Calculated properties

CdPbTeO6 (P312) by LAK → unit cell volume 124.3 Å³, number of formula units Z 1
Cu2AlBSe4 (Ama2, #40) by r2SCAN meta-GGA → unit cell volume 618.7 Å³, number of atoms in the cell 32, volume per atom 19.33 Å³
Nb4InC3 (P63/mmc, #194) by r2SCAN meta-GGA → cell volume 216.1 Å³, number of formula units Z 2
TaNbC2 (R-3m, #166) by GGA-PBEsol → volume of the conventional unit cell (hexagonal axes) 131.9 Å³, number of formula units Z 3
Nb2CSn MAX phase (P63/mmc) by GGA-PBE → cell volume V (8 atoms) 128.5 Å³
MgK2ZnH4F2 (I4/mmm, #139) by r²SCAN+D4 → unit cell volume (20 atoms) 246.8 Å³
Heusler Co2MnGa by HSE12 (remark: doubtful) → conventional cell volume 221.3 Å³, number of formula units Z 4
MgCuGe (I4/mmm, #139) by r2SCAN meta-GGA → volume of the conventional unit cell 197.4 Å³, number of formula units Z 4